Task: estimate the DFT (r2SCAN) result for MnFe6Al3 (P2_1/m).
Answer: ΔEf -0.15 eV/atom

Q: What does r²SCAN+U give for FeZrTaO6 (P4_2nm)?
A: The ΔEf is -2.97 eV/atom.